Simulation summary

Task: estimate the DFT-PBEsol result for InAl₂GaP₃As in Pm.
Answer: unit-cell volume (8 atoms) 177.0 Å³ and volume per atom 22.12 Å³

Task: estimate the PET-OMat-S (machine-learned potential) result for MnFe₃ in Cmmm.
Answer: unit-cell volume (Z = 2) 90.11 Å³ and volume per atom 11.26 Å³